DFT results

| Crystal | Symmetry | Theory | Remark | Result |
|---|---|---|---|---|
| orthorhombic LaZrNO$_2$ | Pmma | MACE-MPA-0+D3(BJ) (machine-learned potential) | - | volume of the unit cell 143.9 Å³; number of atoms in the cell 10 |
| tetragonal CaRhSn | P4/nmm | SevenNet-l3i5 (machine-learned potential) | - | volume of the unit cell 144.1 Å³; number of formula units Z 2 |
| WTiNb2C4 | Pmm2 | DFT (r2SCAN) | - | volume of the unit cell (8 atoms) 88.81 Å³ |
| tetragonal CoPt$_2$Cu | I$\bar{4}$m2 | DFT-PBEsol | - | volume of the unit cell 105.3 Å³; number of formula units Z 2 |
| In2GaAlP4 | Cm | DFT-PBEsol | - | volume of the unit cell 364.2 Å³; number of formula units Z 2; volume per atom 22.76 Å³ |
| Sc4Ag2MgAl | R-3m | DFT-PBEsol | - | volume of the unit cell (hexagonal axes) 482.2 Å³; number of atoms in the cell 24 |
| ReNiBi | F-43m | MACE-MPA-0 (machine-learned potential) | - | volume of the unit cell (Z = 4) 220.3 Å³ |
| Rb2S | Pnma | rev-vdW-DF2 | - | volume of the unit cell (12 atoms) 412.7 Å³ |
| orthorhombic V$_2$Pd | Cmmm | MEAM (force field) | doubtful: it relaxed to a cell whose proportions differ from the given one's by over 8% | volume of the unit cell (Z = 4) 172.7 Å³ |
| α-GaN | - | vdW-DF2 | - | volume of the unit cell (Z = 2) 49.88 Å³ |
| orthorhombic Co$_2$NiCuAl$_4$ | Amm2 | PET-OMat-S (machine-learned potential) | - | volume of the unit cell (16 atoms) 193.7 Å³ |
| vacancy-ordered double perovskite Cs$_2$SnCl$_6$ | - | DFT-PBEsol | - | volume of the unit cell (Z = 4) 1107 Å³ |
| NbVO4 | Pbcn | DFT (r2SCAN) | - | volume of the unit cell 257.8 Å³; number of formula units Z 4 |
| triclinic LiCdBO$_3$ | P$\bar{1}$ | r2SCANh | - | volume of the unit cell (Z = 2) 130.4 Å³ |
| HfMoO5 | C2/m | PET-OMat-S (machine-learned potential) | - | volume of the unit cell 408.4 Å³; number of atoms in the cell 28; volume per atom 14.59 Å³ |
| orthorhombic TaPtAl$_2$ | Pmc2$_1$ | PET-OMat-S (machine-learned potential) | - | volume of the unit cell (8 atoms) 128.6 Å³ |